{"formula": "Sr₄ScMoO₈", "sg": "P2/m", "xc": "r2SCAN+U", "normalized volume derivative of the magnetic moment, (V/M)(dM/dV)": 0.18, "bulk modulus (K) [GPa]": 130}